compound  space group  functional  remark  total spin moment [μB per formula unit]
cubic CsRb₂Bi  Fm3̄m  r2SCAN+rVV10  -  0.00
cubic Na₃FeF₆  Fm3̄m  r2SCAN+U  -  0.00
Y3N2  R-3m  optB86b-vdW  -  0.00
rhombohedral Sr₈NbRuO₁₂  R3̄  r²SCAN  another spin order may be lower  1.00
rhombohedral Cu₅NiF₈  R3̄m  PBE+U  another spin order may be lower  3.01
Cs2PdCd6  P-3m1  r²SCAN  -  0.00
orthorhombic CsErZnO₃  Cmcm  r²SCAN  4f moments left out  0.00
Cs3Rb(O2)3  R-3c  r2SCAN+rVV10  the magnetic order is undecided  2.0
orthorhombic LiTlS₂  Pna2₁  r²SCAN  -  0.00
PdPtGa4  P4/mmm  r²SCAN  -  0.00
monoclinic Bi₂IrO₅  C2/c  r2SCAN+rVV10  the magnetic order is undecided  0.00
triclinic LuY₈Mn₇O₂₄  P1̄  r2SCAN+U  -  28.0
monoclinic Na₂TlFeO₄  P2/m  CAM-B3LYP  -  0.00
monoclinic Bi₈TiF₆  C2/m  r²SCAN  -  0.00
tetragonal Ni₆InTe₂  I4mm  r²SCAN  -  0.00
orthorhombic LiNi₂CrO₄  Cmmm  r2SCAN+U  -  0.00
Co3Ag2Cu2  Cm  GGA-PBEsol  another spin order may be lower  4.69
α-CoI₂  -  rVV10  not the ground state  2.85
Cu24Fe2O15  C2  r2SCAN+U  -  0.00
NaCoAs  P4/nmm  GGA-PBE  -  0.54
Sr2GeWO6  R3  r2SCAN+rVV10  -  0.00
cubic CoTi₂O₄  Fd3̄m  GGA-PBEsol  another spin order may be lower  1.43
trigonal Li₂Ga₂Nb₂O₉  P3̄c1  HSE06  -  0.00
monoclinic ZnPt(CN)₂  C2/c  r²SCAN  -  0.00
tetragonal K₃MnO₄  I4̄2m  TM  other calculations of this phase find no net moment  2.0
rhombohedral Na₂Hf(BO₃)₂  R3̄  r2SCAN+rVV10  -  0.00
monoclinic Cu₇Zn₄S₈  Cm  r²SCAN  -  0.00
Cs2WO3  Immm  r2SCAN+rVV10  the magnetic order is undecided  0.55
tetragonal BaSr₉Be₄Ti₂N₁₂  P4/nmm  r²SCAN  -  0.00
monoclinic CeNbO₄  -  r²SCAN  -  1.00
trigonal AcMnTeO₆  P312  HSE03  another spin order may be lower  4.00
rhombohedral Na₂LiPd₃  R3̄m  r²SCAN  -  0.00